[r²SCAN+rVV10] CoC6O2N6H8 (C2/m): valence band edge splitting ΔE_v between spin channels = 0.95 eV, conduction band edge splitting ΔE_c between spin channels = 2.40 eV
[r²SCAN] AlTaHf2 (P4/mmm, tetragonal): density of states at the Fermi level with spin-orbit coupling = 0.94 per eV per atom, cohesion energy calculated with SO coupling = 5.96 eV/atom
[r²SCAN] K3B12H12Br (R-3m, rhombohedral): average second-order on-site IFC of K atoms = 16 N/m, average second-order on-site IFC of B atoms = 447 N/m, average second-order on-site IFC of H atoms = 153 N/m, average second-order on-site IFC of Br atoms = 26 N/m
[GGA-PBEsol] rock-salt AlN, -1.6% [111] uniaxial strain: strain energy = 4.526 meV per atom, uniaxial stress σ (positive in tension) = -10.84 GPa
[BEEF-vdW] Ti2RuBi3O9 (C2/m, monoclinic) (remark: doubtful: it includes the strain energy of another functional's geometry): formation enthalpy = -1.64 eV/atom
[r²SCAN shifted to the HSE06 gap] Au2Rb3I (I4/mmm, tetragonal): refractive index perpendicular to the c axis at 589 nm = 2.08, index of refraction for c-polarized light (589 nm) = 2.06
[r²SCAN] GaNi2La5 (I4/mcm, tetragonal): absorptive part of the interband relative permittivity at 0.5 eV = 103, absorptive part of the interband relative permittivity at 0.75 eV = 74, absorptive part of the interband relative permittivity at 1 eV = 54, absorptive part of the interband relative permittivity at 1.25 eV = 38, absorptive part of the interband relative permittivity at 1.5 eV = 32, absorptive part of the interband relative permittivity at 2 eV = 21
[MACE-MPA-0 (machine-learned potential)] GaIn2NaI4 (P2/m, monoclinic): mean atomic volume = 39.9 Å³ per atom
[HSE06 + SOC] junction between ZnO and Mg0.125Cd0.0625Zn0.8125O, pseudomorphic on GaN(10−10) (remark: this method failed a lab check: barrier for holes): valence-band offset (ZnO minus Mg0.125Cd0.0625Zn0.8125O) = 0.061 eV
[r²SCAN] Li7Rh (Fm-3m, cubic): mean atomic volume = 15.8 Å³ per atom
[GGA-PBEsol] Ni6CrW (Pmm2, orthorhombic), -2% [010] uniaxial strain: magnetization M = 0.00 μ_B/atom
[r²SCAN + SOC] KGeON (Pca2_1, orthorhombic), holes in the valence band: S (900 K, doping 1e+18 cm⁻³) = 808 uV/K, S (900 K, doping 1e+19 cm⁻³) = 610 uV/K, S (900 K, doping 1e+20 cm⁻³) = 412 uV/K, S (900 K, doping 1e+21 cm⁻³) = 218 uV/K